AgZn8Ga6 (R-3) by r²SCAN → occupation n_4p per Ga atom 2.5, occupied Ga 4p band centre relative to E_F -4.10 eV
orthorhombic Ti4CuO2 (Cmcm) by r²SCAN → C11 287 GPa, C12 155 GPa, C13 133 GPa, C22 279 GPa, C23 130 GPa, C33 332 GPa
monoclinic GaNbO4 (C2/m), absolute temperature 300 K by r²SCAN → phonon thermal conductivity along the a axis 7.5 W m⁻¹ K⁻¹, lattice thermal conductivity along [010] 11 W m⁻¹ K⁻¹, phonon thermal conductivity parallel to c 7.9 W m⁻¹ K⁻¹
hexagonal CdS(11-20)/Sc2O3(100) by r2SCAN+rVV10 → work of interfacial separation 1.03 J/m2, minimum distance across the interface d_min 2.10 Å, interfacial dipole energy 1.61 eV
tetragonal Rb2Ca2SbBi (P4mm) by HISS+SOC → electron effective mass m* 0.20 m_0
monoclinic Sr2Ag6InGa (C2/m) by r²SCAN → mean Bader effective charge Q_B of Sr 1.44 e, mean Bader effective charge Q_B of Ag -0.47 e, mean Bader effective charge Q_B of In -0.08 e, mean Bader effective charge Q_B of Ga -0.01 e
orthorhombic In2AlBSb4 (Amm2) by r²SCAN → DOS near E_F (about ±0.2 eV) 0.043 states/eV per atom
C11H9BrCl2O2 (P-1) by r2SCAN+rVV10 → energy above hull (E_hull) 238 meV atom⁻¹, E_coh per atom 4.82 eV per atom, mass per unit volume 1.88 g/cc
tetragonal Mg2AgInSe4 (I-42m) by N12 → electron effective mass m* 0.14 m_0
triclinic C14H10F3NO (P-1) by r2SCAN+rVV10 → main component V_zz of the EFG tensor at O -15.3 ×10²¹ V/m², EFG asymmetry parameter η at the O site 0.25, absolute value of the nuclear quadrupole coupling constant of oxygen 9.48 MHz, highest ν_NQR(O) 2.81 MHz, main component V_zz of the EFG tensor at N -7.17 ×10²¹ V/m², EFG asymmetry parameter η at the N site 0.24
trigonal BaBePH (11-20) surface (P3m1), 9.9 Å thick film by vdW-DF3-opt1 (remark: doubtful: it includes the strain energy of another functional's geometry) → surface energy 0.75 J/m2
cubic Ga3S4 (Fd-3m) by r²SCAN → shear modulus of elasticity 26 GPa, Young's modulus 71 GPa
Cmcm ScGe(001) on R3m Sb2TeSe2(0001) by r2SCAN+rVV10 with HSE06 band edges (remark: this method failed a lab check: a barrier's change between two metals on one substrate) → p-type Schottky barrier 0.713 eV
orthorhombic CuMgAuO4 (Imma) by r²SCAN → electron effective mass m* 1.50 m_0
orthorhombic La2MgH8 (Immm) by r2SCAN+SOC → spin-splitting energy ΔE (VB) 0.00 meV, spin-splitting parameter α of the valence band 0.00 eV Å, SOC-induced conduction-band spin splitting 0.00 meV, linear spin-splitting coefficient of the conduction band 0.00 eV Å
CuAu2PS4 (P1) by r²SCAN → C45 3.4 GPa, C46 1.5 GPa, C56 3.5 GPa
orthorhombic BaZn2Si2O7 (Cmcm), holes by HSE06+SOC → Seebeck coefficient at 600 K and a carrier concentration of 1e+18 cm⁻³ 717 μV/K, Seebeck coefficient at 600 K and a carrier concentration of 1e+19 cm⁻³ 518 μV/K, Seebeck coefficient at 600 K and a carrier concentration of 1e+20 cm⁻³ 321 μV/K, Seebeck coefficient at 600 K and a carrier concentration of 1e+21 cm⁻³ 132 μV/K
R-3 ZnPdF6(0001) on R-3m YOF(0001) by r2SCAN+rVV10 → work of interfacial separation 0.41 J/m2, minimum distance across the interface d_min 2.01 Å, interfacial dipole energy 1.38 eV
orthorhombic SmIrIn2 (Cmcm) by r²SCAN → maximum ρλ over the transport axes 18.4 ×10⁻¹⁶ Ω m²
Ag2MnSbS4 (Pmn21) by r²SCAN → bulk modulus −V(∂P/∂V) 40.2 GPa
Fe3B7O13I (R3c) by r²SCAN → bulk modulus B 150 GPa
tetragonal Hg3BeSe4 (I-42m) by r2SCAN+rVV10 → average phonon frequency of the Hg atoms 59 cm⁻¹, average phonon frequency of the Be atoms 431 cm⁻¹, average phonon frequency of the Se atoms 152 cm⁻¹
orthorhombic ScVIr2Sb2 (Pmn2_1) by r²SCAN → C11 253 GPa, C12 106 GPa, C13 116 GPa, C22 246 GPa, C23 114 GPa, C33 241 GPa
Ca2Nb2O7(110)/cubic CdS(110) junction by r2SCAN+rVV10 with HSE06 band edges → valence band offset (film relative to the substrate) 0.35 eV, conduction band offset (film relative to the substrate) 1.16 eV
CuAlTe2(110)/AlInAs2(112) [zincblende (110)], lattice match 2 by r2SCAN+rVV10 → work of separation (WoS) 1.28 J/m2, closest atomic contact across the interface 2.34 Å, dipole at the interface 0.05 eV
rhombohedral CaMn3(CO3)4 (R32) by r2SCAN+U → θ_CW -17 K
tetragonal Rb2HgSnTe4 (I-42m) by HSE06+SOC → intrinsic electrical conductivity in the a direction divided by the relaxation time at 600 K 0.00023 ×10¹⁸ per Ω m s, intrinsic electrical conductivity in the a direction divided by the relaxation time at 900 K 0.011 ×10¹⁸ per Ω m s, undoped electrical conductivity over relaxation time along the c axis at 600 K 0.00027 ×10¹⁸ per Ω m s, undoped electrical conductivity over relaxation time along the c axis at 900 K 0.013 ×10¹⁸ per Ω m s
hexagonal Ca3Pd2In3Ge (P-62m) by r²SCAN → unscreened free-carrier plasma energy ħω_p 3.59 eV, lowest principal unscreened plasma frequency 3.51 eV, energy of the lowest-lying plasmon 11.54 eV, solar absorptance α_s (opaque) 40 %, daylight transmittance of a 10 nm film 20 %, hyperbolic spectral bandwidth Δ(ħω) 0.00 eV
monoclinic Eu2TmTaO6 (C2/m) by r²SCAN (remark: 4f levels left out) → energy above hull (E_hull) 10 meV atom⁻¹, mass per unit volume 9.09 g/cc, net magnetic moment excluding Tm 4f moments 14 μB per formula unit
tetragonal Rb2SeCl4IBr (I4mm), shear strain of +0.75% between the [100] and [001] directions by MACE-MPA-0 (machine-learned potential) (remark: doubtful: the cells may differ in a second way, such as a distortion that only some of them made, so their differences needn't come from the stated change) → E_strain -2.342 meV atom⁻¹, shear component of the stress tensor -0.026 GPa
GdPtSb (F-43m) by r2SCAN+SOC → Gd orbital moment for magnetization along [1 −1 1] 0.002 Bohr magnetons, Pt orbital moment for magnetization along [1 −1 1] 0.015 Bohr magnetons, Gd orbital moment for magnetization along [110] 0.004 Bohr magnetons, Pt orbital moment for magnetization along [110] 0.003 Bohr magnetons
trigonal WSeS (P-3m1), electrons by r2SCAN+SOC (remark: The undoped crystal's own electrons and holes change the coefficient by 10 μV/K or more up to 10¹⁸ per cm³ at 900 K, and the second set's often at heavier doping and lower temperature too. Those values hang on the gap, and on giving electrons and holes the same relaxation time. r2SCAN usually makes a gap too narrow. HSE06 gives these bands a gap of 1.33 eV) → maximum S²σ/τ at 300 K 18 ×10¹⁰ W/(m K² s), maximum S²σ/τ at 600 K 53 ×10¹⁰ W/(m K² s), maximum S²σ/τ at 900 K 85 ×10¹⁰ W/(m K² s)